Computed values

Al1 O3 Sb1 (R-3, rhombohedral)
functional: r²SCAN+rVV10
total magnetic moment per formula unit: 0.00 μ_B

Au1 Sr1 Te3 Y1 (Cmcm, orthorhombic)
functional: r²SCAN+rVV10
total magnetic moment per formula unit: 0.00 μ_B

Ag3 F8 (P-1, triclinic)
functional: HSE
total magnetic moment per formula unit: 0.00 μ_B

Al3 Ba3 Ga2 (P6<sub>3</sub>/mmc, hexagonal)
functional: r²SCAN
total magnetic moment per formula unit: 0.00 μ_B

Cd1 Mn3 Te4 (R3m, rhombohedral)
functional: GGA-PBE
remark: another spin order may be lower
total magnetic moment per formula unit: 15.00 μ_B

F8 Nb1 V1 (Cmmm, orthorhombic)
functional: r²SCAN+U
total magnetic moment per formula unit: 0.00 μ_B

Mn1 O3 Pt1 (R-3, rhombohedral)
functional: vdW-DF2
total magnetic moment per formula unit: 0.00 μ_B

VO2 (Fm-3m)
functional: SCAN
remark: another spin order may be lower
total magnetic moment per formula unit: 1.00 μ_B

Ga1 Hg1 Mn2 (P4/mmm, tetragonal)
functional: MS-B86bl
remark: other calculations of this phase find no net moment
total magnetic moment per formula unit: 6.20 μ_B

Al1 B1 Mg1 O4 (Pnma, orthorhombic)
functional: r²SCAN
total magnetic moment per formula unit: 0.00 μ_B

HgC2H6 (Pnnm)
functional: r²SCAN+D4
total magnetic moment per formula unit: 0.00 μ_B

Bi2 Ge3 Te6 (R-3m, rhombohedral)
functional: r²SCAN+D4
total magnetic moment per formula unit: 0.00 μ_B